Calculated properties

ZnSiN<sub>2</sub>(120) (Pna2<sub>1</sub>) on top of AgAlO<sub>2</sub>(11-20) (P6<sub>3</sub>/mmc) by r2SCAN+rVV10 → work of separation 2.31 J m-2, minimum distance across the interface d<sub>min</sub> 1.74 Å, interfacial dipole shift 1.36 eV
LaNbO<sub>4</sub>(110) (C2/c) on top of CdS(11-20) (P6<sub>3</sub>mc) by r2SCAN+rVV10 → work of separation 0.669 J m-2, minimum distance across the interface d<sub>min</sub> 2.19 Å, interfacial dipole shift -1.14 eV
R-3m NaInSe2(10-14) on Fm-3m ThO2(110) by r2SCAN+rVV10 → work of separation 0.946 J m-2, minimum distance across the interface d<sub>min</sub> 2.28 Å, interfacial dipole shift 1.83 eV
Ti<sub>5</sub>Si<sub>4</sub>(101) (P4<sub>1</sub>2<sub>1</sub>2) on top of AgI(110) (F-43m) by r2SCAN+rVV10 (remark: this method failed a lab check: work of separation) → work of separation 1.61 J m-2
AuSn<sub>4</sub>(010) (Ccce) on top of BaTiO<sub>3</sub>(100) (P4mm) by r2SCAN+rVV10 (remark: this method failed a lab check: work of separation) → work of separation 0.656 J m-2
CdSe(110) (F-43m) on top of AlTaO<sub>4</sub>(010) (Pbcn) by r2SCAN+rVV10 → work of separation 0.57 J m-2, minimum distance across the interface d<sub>min</sub> 2.30 Å, interfacial dipole shift 0.12 eV
Ru(0001) coating on LaOCl(001) by r2SCAN+rVV10 (remark: this method failed a lab check: a work of adhesion's change between two substrates) → work of separation 0.70 J m-2, effective work of adhesion min(W<sub>sep</sub>, 2γ_metal) 0.70 J m-2, wetting angle 142 deg
Rh(111) coating on Sc<sub>2</sub>Si<sub>2</sub>O<sub>7</sub>(111) by r2SCAN+rVV10 (remark: this method failed a lab check: a work of adhesion's change between two substrates) → work of separation 0.99 J m-2, effective work of adhesion min(W<sub>sep</sub>, 2γ_metal) 0.99 J m-2, wetting angle 129 deg
CuAl<sub>2</sub>(211) (I4/mcm) on top of TaTe<sub>2</sub>(20-1) (C2/m) by r2SCAN+rVV10 → work of separation 0.80 J m-2, minimum distance across the interface d<sub>min</sub> 2.53 Å, work function difference (CuAl<sub>2</sub> minus TaTe<sub>2</sub>) -0.71 eV
SrRuO<sub>3</sub>(100) (Pnma) on top of ZrOS(110) (P2<sub>1</sub>3) by r2SCAN+rVV10 (remark: this method failed a lab check: work of separation) → work of separation 2.02 J m-2
GaN(110) (F-43m) on top of CdTe(110) (F-43m) by r2SCAN+rVV10 → work of separation 0.89 J m-2, minimum distance across the interface d<sub>min</sub> 2.26 Å, interfacial dipole shift 0.17 eV
Ag<sub>3</sub>AsS<sub>3</sub>(11-20) (R3c) on top of TlErS<sub>2</sub>(0001) (R-3m) by r2SCAN+rVV10 → work of separation 0.297 J m-2, minimum distance across the interface d<sub>min</sub> 2.89 Å, interfacial dipole shift 0.768 eV
YInO<sub>3</sub>(10-10) (P6<sub>3</sub>cm) on top of YCuO<sub>2</sub>(11-22) (P6<sub>3</sub>/mmc) by r2SCAN+rVV10 → work of separation 1.93 J m-2, minimum distance across the interface d<sub>min</sub> 2.12 Å, interfacial dipole shift -1.27 eV
bilayer ZrTiS<sub>4</sub> by r2SCAN+rVV10 (remark: this method failed a lab check: work of separation) → work of separation 0.296 J m-2
Pt(111) (Fm-3m) on top of YB<sub>2</sub>(10-11) (P6/mmm) by r2SCAN+rVV10 → work of separation 4.05 J m-2, minimum distance across the interface d<sub>min</sub> 2.19 Å, work function difference (Pt minus YB<sub>2</sub>) 2.56 eV
Ga<sub>2</sub>O<sub>3</sub>(01-12) (R-3c) on top of GeAsSe(001) (Pnna) by r2SCAN+rVV10 → work of separation 0.53 J m-2, minimum distance across the interface d<sub>min</sub> 2.74 Å, interfacial dipole shift 0.92 eV
InGaN<sub>2</sub>(100) (Pmc2<sub>1</sub>) [wurtzite (11-20)] on top of AlGaAs<sub>2</sub>(001) (P-4m2) [zincblende (100)] by r2SCAN+rVV10 → work of separation 1.74 J m-2, minimum distance across the interface d<sub>min</sub> 1.91 Å, interfacial dipole shift -0.184 eV
MnAs(10-10) (P6<sub>3</sub>/mmc) on top of Cu<sub>2</sub>HgGeS<sub>4</sub>(001) (I-42m) by r2SCAN+rVV10 (remark: this method failed a lab check: work of separation) → work of separation 0.555 J m-2
bilayer HfS<sub>3</sub> by r2SCAN+rVV10 (remark: this method failed a lab check: work of separation) → work of separation 0.330 J m-2
Al(001) on AlF3(10−10) (rhombohedral trifluoride structure) by r2SCAN+rVV10 (remark: this method failed a lab check: a work of adhesion's change between two substrates) → work of separation 0.14 J m-2, effective work of adhesion min(W<sub>sep</sub>, 2γ_metal) 0.14 J m-2, wetting angle 152 deg
MoO<sub>3</sub>(100) (Pnma) on top of CdZnTe<sub>2</sub>(100) (P-4m2) [zincblende (110)] by r2SCAN+rVV10 → work of separation 0.19 J m-2, minimum distance across the interface d<sub>min</sub> 3.06 Å, interfacial dipole shift 1.12 eV
GdVO<sub>4</sub>(110) (I4<sub>1</sub>/amd) on top of GaN(10-10) (P6<sub>3</sub>mc) by r2SCAN+rVV10 → work of separation 1.22 J m-2, minimum distance across the interface d<sub>min</sub> 1.89 Å, interfacial dipole shift -0.43 eV
P-31c Ti6O(10-10) on P2/c ZnWO4(010) by r2SCAN+rVV10 (remark: this method failed a lab check: work of separation) → work of separation 3.21 J m-2
Fm-3m Al(111) on Pbcn MgNb2O6(100), fit 2 by r2SCAN+rVV10 (remark: this method failed a lab check: work of separation) → work of separation 0.874 J m-2
P-4m2 Ga2AsP(100) [zincblende (110)] on Fm-3m CeO2(110) by r2SCAN+rVV10 → work of separation 1.53 J m-2, minimum distance across the interface d<sub>min</sub> 1.90 Å, interfacial dipole shift 1.90 eV
Fm-3m YP(100) on F-43m ZnSe(100) by r2SCAN+rVV10 (remark: this method failed a lab check: work of separation) → work of separation 1.10 J m-2
Ca<sub>2</sub>SnO<sub>4</sub>(010) (Pbam) on top of BaO(100) (Fm-3m) by r2SCAN+rVV10 → work of separation 1.21 J m-2, minimum distance across the interface d<sub>min</sub> 2.07 Å, interfacial dipole shift 2.55 eV
Nb<sub>2</sub>C(100) (Pnma) on top of ThP(100) (Fm-3m) by r2SCAN+rVV10 → work of separation 2.45 J m-2, minimum distance across the interface d<sub>min</sub> 2.43 Å, work function difference (Nb<sub>2</sub>C minus ThP) 0.72 eV
Ni(001) coating on HfSiO<sub>4</sub>(101) by r2SCAN+rVV10 (remark: this method failed a lab check: a work of adhesion's change between two substrates) → work of separation 1.57 J m-2, effective work of adhesion min(W<sub>sep</sub>, 2γ_metal) 1.57 J m-2, wetting angle 117 deg
I4/mmm TiGa3(001) on R-3m NaHF2(01-12) by r2SCAN+rVV10 (remark: this method failed a lab check: work of separation) → work of separation 0.43 J m-2
TaB<sub>2</sub>(10-12) (P6/mmm) on top of PbTiO<sub>3</sub>(100) (Pm-3m) by r2SCAN+rVV10 (remark: this method failed a lab check: work of separation) → work of separation 2.38 J m-2
BiS<sub>2</sub>(10-1) (C2/m) on top of BaSnO<sub>3</sub>(100) (Pm-3m) by r2SCAN+rVV10 → work of separation 1.16 J m-2, minimum distance across the interface d<sub>min</sub> 2.31 Å, interfacial dipole shift 1.19 eV